DFT results

Au3InSn2 [No. 139], Mössbauer hyperfine parameters of 119Sn | DFT-r2SCAN | δ(Sn) relative to CaSnO3 or SnO2 2.40 mm/s | Sn Mössbauer ΔE_Q 0.11 mm/s | principal component of the electric field gradient at the tin site -1.36 ×10²¹ V/m² | asymmetry parameter of the electric field gradient at Sn 0.00
Ba4Ag3Sn [No. 25], Mössbauer hyperfine parameters of 119Sn | DFT-r2SCAN | δ(Sn) relative to CaSnO3 or SnO2 1.98 mm/s | Sn Mössbauer ΔE_Q 1.07 mm/s | principal component of the electric field gradient at the tin site -12.8 ×10²¹ V/m² | asymmetry parameter of the electric field gradient at Sn 0.20
BaAg2SnF8 [No. 10], Mössbauer hyperfine parameters of 119Sn | DFT-r2SCAN | δ(Sn) relative to CaSnO3 or SnO2 -0.22 mm/s | Sn Mössbauer ΔE_Q -0.71 mm/s | principal component of the electric field gradient at the tin site 8.48 ×10²¹ V/m² | asymmetry parameter of the electric field gradient at Sn 0.22
Pd6AgSn [No. 123], Mössbauer hyperfine parameters of 119Sn | DFT-r2SCAN | δ(Sn) relative to CaSnO3 or SnO2 1.48 mm/s | Sn Mössbauer ΔE_Q 0.29 mm/s | principal component of the electric field gradient at the tin site -3.49 ×10²¹ V/m² | asymmetry parameter of the electric field gradient at Sn 0.00
Pt2SnSb3 [Pm], 119Sn Mössbauer spectrum | DFT-r2SCAN | δ(Sn) relative to CaSnO3 or SnO2 2.05 mm/s | Sn Mössbauer ΔE_Q 0.87 mm/s | principal component of the electric field gradient at the tin site -10.4 ×10²¹ V/m² | asymmetry parameter of the electric field gradient at Sn 0.19
Ni3Au2Sn2 [R-3m], 119Sn Mössbauer spectrum | DFT-r2SCAN | δ(Sn) relative to CaSnO3 or SnO2 1.61 mm/s | Sn Mössbauer ΔE_Q -1.12 mm/s | principal component of the electric field gradient at the tin site 13.5 ×10²¹ V/m² | asymmetry parameter of the electric field gradient at Sn 0.00
YPt7Sn2Ge2 [No. 139], Mössbauer hyperfine parameters of 119Sn | DFT-r2SCAN | δ(Sn) relative to CaSnO3 or SnO2 2.10 mm/s | Sn Mössbauer ΔE_Q 0.10 mm/s | principal component of the electric field gradient at the tin site -1.23 ×10²¹ V/m² | asymmetry parameter of the electric field gradient at Sn 0.00
La4SnAsS2 [P2/m], 119Sn Mössbauer spectrum | r²SCAN+rVV10 | δ(Sn) relative to CaSnO3 or SnO2 2.04 mm/s | Sn Mössbauer ΔE_Q 0.11 mm/s | principal component of the electric field gradient at the tin site -1.23 ×10²¹ V/m² | asymmetry parameter of the electric field gradient at Sn 0.73
SnW2O8 [No. 13], Mössbauer hyperfine parameters of 119Sn | DFT-r2SCAN | δ(Sn) relative to CaSnO3 or SnO2 -0.01 mm/s | Sn Mössbauer ΔE_Q 0.58 mm/s | principal component of the electric field gradient at the tin site -6.96 ×10²¹ V/m² | asymmetry parameter of the electric field gradient at Sn 0.25
inverse spinel zinc orthostannate [No. 74], Mössbauer hyperfine parameters of 119Sn | DFT-r2SCAN | δ(Sn) relative to CaSnO3 or SnO2 0.26 mm/s | Sn Mössbauer ΔE_Q 0.78 mm/s | principal component of the electric field gradient at the tin site -8.66 ×10²¹ V/m² | asymmetry parameter of the electric field gradient at Sn 0.76
BaPd3Sn2 [P6mm], 119Sn Mössbauer spectrum | DFT-r2SCAN | δ(Sn) relative to CaSnO3 or SnO2 1.74 mm/s | Sn Mössbauer ΔE_Q 1.21 mm/s | principal component of the electric field gradient at the tin site -14.6 ×10²¹ V/m² | asymmetry parameter of the electric field gradient at Sn 0.00
(H3O)2SnF6·2H2O [No. 14], Mössbauer hyperfine parameters of 119Sn | r²SCAN+rVV10 | δ(Sn) relative to CaSnO3 or SnO2 -0.26 mm/s | Sn Mössbauer ΔE_Q 0.51 mm/s | principal component of the electric field gradient at the tin site -5.83 ×10²¹ V/m² | asymmetry parameter of the electric field gradient at Sn 0.57
SrCaSnN [Cmcm], 119Sn Mössbauer spectrum | DFT-r2SCAN | δ(Sn) relative to CaSnO3 or SnO2 2.27 mm/s | Sn Mössbauer ΔE_Q 0.73 mm/s | principal component of the electric field gradient at the tin site -8.03 ×10²¹ V/m² | asymmetry parameter of the electric field gradient at Sn 0.79
MnPt6Sn [P4/mmm], 119Sn Mössbauer spectrum | DFT-r2SCAN | δ(Sn) relative to CaSnO3 or SnO2 1.41 mm/s | Sn Mössbauer ΔE_Q -0.10 mm/s | principal component of the electric field gradient at the tin site 1.23 ×10²¹ V/m² | asymmetry parameter of the electric field gradient at Sn 0.00
Zr3Rh4Sn [No. 6], Mössbauer hyperfine parameters of 119Sn | DFT-r2SCAN | δ(Sn) relative to CaSnO3 or SnO2 1.38 mm/s | Sn Mössbauer ΔE_Q 0.20 mm/s | principal component of the electric field gradient at the tin site -2.37 ×10²¹ V/m² | asymmetry parameter of the electric field gradient at Sn 0.44
La2MgCoSn [P4/mmm], 119Sn Mössbauer spectrum | DFT-r2SCAN | δ(Sn) relative to CaSnO3 or SnO2 1.99 mm/s | Sn Mössbauer ΔE_Q 0.76 mm/s | principal component of the electric field gradient at the tin site -9.23 ×10²¹ V/m² | asymmetry parameter of the electric field gradient at Sn 0.00
InSn2Bi [Fm-3m], 119Sn Mössbauer spectrum | r²SCAN+rVV10 | δ(Sn) relative to CaSnO3 or SnO2 2.92 mm/s | Sn Mössbauer ΔE_Q 0.00 mm/s
Nb6SnBi [No. 200], Mössbauer hyperfine parameters of 119Sn | DFT-r2SCAN | δ(Sn) relative to CaSnO3 or SnO2 1.37 mm/s | Sn Mössbauer ΔE_Q 0.00 mm/s
CeNiSn [No. 62], Mössbauer hyperfine parameters of 119Sn | DFT-r2SCAN | δ(Sn) relative to CaSnO3 or SnO2 1.75 mm/s
CaSn2N2 [No. 166], Mössbauer hyperfine parameters of 119Sn | r²SCAN+rVV10 | δ(Sn) relative to CaSnO3 or SnO2 2.73 mm/s | Sn Mössbauer ΔE_Q 1.65 mm/s | principal component of the electric field gradient at the tin site -19.9 ×10²¹ V/m² | asymmetry parameter of the electric field gradient at Sn 0.00
TaNi9Sn2 [P4/mmm], 119Sn Mössbauer spectrum | DFT-r2SCAN | δ(Sn) relative to CaSnO3 or SnO2 1.37 mm/s | Sn Mössbauer ΔE_Q -0.11 mm/s | principal component of the electric field gradient at the tin site 1.27 ×10²¹ V/m² | asymmetry parameter of the electric field gradient at Sn 0.00
Ba3PtIn3Sn2 [No. 189], Mössbauer hyperfine parameters of 119Sn | DFT-r2SCAN | δ(Sn) relative to CaSnO3 or SnO2 2.18 mm/s | Sn Mössbauer ΔE_Q 2.61 mm/s | principal component of the electric field gradient at the tin site -31.5 ×10²¹ V/m² | asymmetry parameter of the electric field gradient at Sn 0.00